Computed values

Crystal	Space group	Method	Result
Y3InS6	Pnnm	r2SCAN	4d-projected electron count per Y site in the occupied bands 1.7; 5s-projected electron count per In site in the occupied bands 0.9; occupied In 5s band centre relative to the VBM -6.26 eV; 5p-projected electron count per In site in the occupied bands 1.6; 3p-projected electron count per S site in the occupied bands 4.7; occupied S 3p band centre relative to the VBM -2.29 eV
triclinic C10H3Br2Cl2IN2	P1	r2SCAN+rVV10	2p-projected electron count per C site in the occupied bands 2.6; occupied C 2p band centre relative to the VBM -5.33 eV; 1s-projected electron count per H site in the occupied bands 0.7; occupied H 1s band centre relative to the VBM -6.06 eV; 2p-projected electron count per N site in the occupied bands 3.5; occupied N 2p band centre relative to the VBM -3.69 eV
tetragonal Ca2Pt5Cu2In	P4/mbm	r2SCAN	5p-projected electron count per In site in the occupied bands 2.3; DOS-weighted average of E − EF over occupied In 5p states -3.53 eV
orthorhombic Rb2LiAlAs2	Ibam	r2SCAN+rVV10	4p-projected electron count per Rb site in the occupied bands 6.0; occupied Rb 4p band centre relative to the VBM -11.96 eV; 3p-projected electron count per Al site in the occupied bands 1.9; 4s-projected electron count per As site in the occupied bands 1.6; occupied As 4s band centre relative to the VBM -9.69 eV; 4p-projected electron count per As site in the occupied bands 4.4
rhombohedral Ni5P6TeO24	R3	r2SCAN+U	3d-projected electron count per Ni site in the occupied bands 8.1; occupied Ni 3d band centre relative to the VBM -2.82 eV; 3p-projected electron count per P site in the occupied bands 1.0; occupied P 3p band centre relative to the VBM -5.33 eV; 5s-projected electron count per Te site in the occupied bands 0.7; occupied Te 5s band centre relative to the VBM -12.14 eV
Sr2Au3Al5	Ibam	r2SCAN	5d-projected electron count per Au site in the occupied bands 9.6; DOS-weighted average of E − EF over occupied Au 5d states -5.40 eV; 3p-projected electron count per Al site in the occupied bands 2.5; DOS-weighted average of E − EF over occupied Al 3p states -2.90 eV
rhombohedral Ca3Ni2	R-3	r2SCAN	3d-projected electron count per Ni site in the occupied bands 9.2; DOS-weighted average of E − EF over occupied Ni 3d states -1.31 eV
La3Pd3Bi4	I-43d	r2SCAN+rVV10	6s-projected electron count per Bi site in the occupied bands 1.7; DOS-weighted average of E − EF over occupied Bi 6s states -10.70 eV; 6p-projected electron count per Bi site in the occupied bands 3.4; DOS-weighted average of E − EF over occupied Bi 6p states -2.25 eV
orthorhombic LiAcNp2N4	Cmcm	r2SCAN	6d-projected electron count per Ac site in the occupied bands 1.3; DOS-weighted average of E − EF over occupied Ac 6d states -3.06 eV; 5f-projected electron count per Ac site in the occupied bands 0.3; DOS-weighted average of E − EF over occupied Ac 5f states -2.88 eV; 6d-projected electron count per Np site in the occupied bands 1.7; DOS-weighted average of E − EF over occupied Np 6d states -3.42 eV
orthorhombic La2Au5Zn3	Ibam	r2SCAN	5d-projected electron count per La site in the occupied bands 2.3; DOS-weighted average of E − EF over occupied La 5d states -2.73 eV; 4f-projected electron count per La site in the occupied bands 0.2; DOS-weighted average of E − EF over occupied La 4f states -2.16 eV; 5d-projected electron count per Au site in the occupied bands 9.7; DOS-weighted average of E − EF over occupied Au 5d states -4.85 eV
monoclinic Ba2Ni3F10	C2/m	r2SCAN+U	5p-projected electron count per Ba site in the occupied bands 6.0; occupied Ba 5p band centre relative to the VBM -9.79 eV; 3d-projected electron count per Ni site in the occupied bands 8.1; occupied Ni 3d band centre relative to the VBM -1.66 eV; 2p-projected electron count per F site in the occupied bands 5.8; occupied F 2p band centre relative to the VBM -2.84 eV
monoclinic Sc6Si2PSe3	C2/m	r2SCAN	3d-projected electron count per Sc site in the occupied bands 1.8; DOS-weighted average of E − EF over occupied Sc 3d states -2.80 eV; 3p-projected electron count per Si site in the occupied bands 3.4; DOS-weighted average of E − EF over occupied Si 3p states -1.94 eV; 3p-projected electron count per P site in the occupied bands 4.1; DOS-weighted average of E − EF over occupied P 3p states -3.31 eV
orthorhombic Ti12Al3Sn	Pmmm	r2SCAN	5p-projected electron count per Sn site in the occupied bands 3.4; DOS-weighted average of E − EF over occupied Sn 5p states -3.04 eV
rhombohedral Na3Tl3IrO8	R-3m	r2SCAN	2p-projected electron count per O site in the occupied bands 4.9; DOS-weighted average of E − EF over occupied O 2p states -3.35 eV
tetragonal TiNiPdCu	I-4m2	r2SCAN	3d-projected electron count per Ti site in the occupied bands 2.9; DOS-weighted average of E − EF over occupied Ti 3d states -2.39 eV; 3d-projected electron count per Ni site in the occupied bands 8.9; DOS-weighted average of E − EF over occupied Ni 3d states -1.82 eV; 4d-projected electron count per Pd site in the occupied bands 9.2; DOS-weighted average of E − EF over occupied Pd 4d states -3.97 eV
tetragonal YbMn2Si2	I4/mmm	r2SCAN	5d-projected electron count per Yb site in the occupied bands 2.1; DOS-weighted average of E − EF over occupied Yb 5d states -4.00 eV; 4f-projected electron count per Yb site in the occupied bands 13.7; DOS-weighted average of E − EF over occupied Yb 4f states -0.38 eV; 3d-projected electron count per Mn site in the occupied bands 5.7; DOS-weighted average of E − EF over occupied Mn 3d states -3.05 eV
orthorhombic Ba2BiSb	Amm2	r2SCAN+rVV10	5p-projected electron count per Ba site in the occupied bands 6.0; DOS-weighted average of E − EF over occupied Ba 5p states -14.01 eV; 6s-projected electron count per Bi site in the occupied bands 1.8; DOS-weighted average of E − EF over occupied Bi 6s states -10.30 eV; 6p-projected electron count per Bi site in the occupied bands 4.4; DOS-weighted average of E − EF over occupied Bi 6p states -1.76 eV
monoclinic Cs4(O2)F3	C2/c	r2SCAN+rVV10	5p-projected electron count per Cs site in the occupied bands 5.9; occupied Cs 5p band centre relative to the VBM -7.97 eV; 2p-projected electron count per O site in the occupied bands 4.3; occupied O 2p band centre relative to the VBM -4.20 eV; 2p-projected electron count per F site in the occupied bands 5.8; occupied F 2p band centre relative to the VBM -2.85 eV
monoclinic Ba2ThZrS6	P2_1/c	r2SCAN+rVV10	3p-projected electron count per S site in the occupied bands 4.9; occupied S 3p band centre relative to the VBM -1.46 eV
tetragonal BaAu2GaAl	P4/nmm	r2SCAN	4p-projected electron count per Ga site in the occupied bands 2.3; DOS-weighted average of E − EF over occupied Ga 4p states -2.76 eV; 3p-projected electron count per Al site in the occupied bands 2.5; DOS-weighted average of E − EF over occupied Al 3p states -3.01 eV
tetragonal CoIrAl2	P4/mmm	r2SCAN	3d-projected electron count per Co site in the occupied bands 8.1; DOS-weighted average of E − EF over occupied Co 3d states -1.96 eV; 5d-projected electron count per Ir site in the occupied bands 8.2; DOS-weighted average of E − EF over occupied Ir 5d states -3.67 eV; 3p-projected electron count per Al site in the occupied bands 2.2; DOS-weighted average of E − EF over occupied Al 3p states -4.77 eV
tetragonal ScHf2ZnN	P4/mmm	r2SCAN	2p-projected electron count per N site in the occupied bands 4.1; DOS-weighted average of E − EF over occupied N 2p states -5.44 eV
tetragonal Sr2MgPt4As3	P-4m2	r2SCAN	5d-projected electron count per Pt site in the occupied bands 9.1; DOS-weighted average of E − EF over occupied Pt 5d states -3.55 eV; 4s-projected electron count per As site in the occupied bands 1.7; DOS-weighted average of E − EF over occupied As 4s states -11.88 eV; 4p-projected electron count per As site in the occupied bands 3.9; DOS-weighted average of E − EF over occupied As 4p states -4.34 eV
monoclinic Ag2Au8In	C2/m	r2SCAN	5p-projected electron count per In site in the occupied bands 2.3; DOS-weighted average of E − EF over occupied In 5p states -4.05 eV
monoclinic Pr3GeO5(PO4)	P2_1/c	r2SCAN	3p-projected electron count per P site in the occupied bands 1.0; occupied P 3p band centre relative to the VBM -5.05 eV; 2p-projected electron count per O site in the occupied bands 4.9; occupied O 2p band centre relative to the VBM -1.92 eV
monoclinic Ca2SnSbO6	P2_1/m	r2SCAN	5s-projected electron count per Sn site in the occupied bands 0.7; DOS-weighted average of E − EF over occupied Sn 5s states -8.98 eV; 5p-projected electron count per Sn site in the occupied bands 0.9; DOS-weighted average of E − EF over occupied Sn 5p states -6.65 eV; 5s-projected electron count per Sb site in the occupied bands 1.2; DOS-weighted average of E − EF over occupied Sb 5s states -8.39 eV
tetragonal Sc4ZrNi2Bi	I4/mcm	r2SCAN	6s-projected electron count per Bi site in the occupied bands 1.6; DOS-weighted average of E − EF over occupied Bi 6s states -11.65 eV; 6p-projected electron count per Bi site in the occupied bands 4.0; DOS-weighted average of E − EF over occupied Bi 6p states -3.28 eV
rhombohedral Ag3MoO3F3	R3	r2SCAN	4d-projected electron count per Ag site in the occupied bands 9.9; occupied Ag 4d band centre relative to the VBM -1.32 eV; 4d-projected electron count per Mo site in the occupied bands 3.4; occupied Mo 4d band centre relative to the VBM -5.06 eV; 2p-projected electron count per O site in the occupied bands 4.8; occupied O 2p band centre relative to the VBM -3.49 eV
RbBr6Cl	P1	r2SCAN+rVV10	4p-projected electron count per Rb site in the occupied bands 6.0; occupied Rb 4p band centre relative to the VBM -9.51 eV; 4p-projected electron count per Br site in the occupied bands 5.1; occupied Br 4p band centre relative to the VBM -1.91 eV; 3p-projected electron count per Cl site in the occupied bands 5.3; occupied Cl 3p band centre relative to the VBM -1.94 eV
orthorhombic NbPdSi	Pnma	r2SCAN	4d-projected electron count per Nb site in the occupied bands 4.3; DOS-weighted average of E − EF over occupied Nb 4d states -2.55 eV; 4d-projected electron count per Pd site in the occupied bands 9.2; DOS-weighted average of E − EF over occupied Pd 4d states -4.44 eV; 3p-projected electron count per Si site in the occupied bands 2.9; DOS-weighted average of E − EF over occupied Si 3p states -4.06 eV
monoclinic AsSeS	C2/m	r2SCAN+rVV10	4s-projected electron count per As site in the occupied bands 1.9; occupied As 4s band centre relative to the VBM -10.34 eV; 4p-projected electron count per As site in the occupied bands 2.7; occupied As 4p band centre relative to the VBM -4.45 eV; 4p-projected electron count per Se site in the occupied bands 4.3; occupied Se 4p band centre relative to the VBM -2.75 eV
MgZrRuIr	F-43m	r2SCAN	4d-projected electron count per Zr site in the occupied bands 3.0; DOS-weighted average of E − EF over occupied Zr 4d states -2.65 eV; 4d-projected electron count per Ru site in the occupied bands 7.7; DOS-weighted average of E − EF over occupied Ru 4d states -1.72 eV; 5d-projected electron count per Ir site in the occupied bands 8.2; DOS-weighted average of E − EF over occupied Ir 5d states -2.62 eV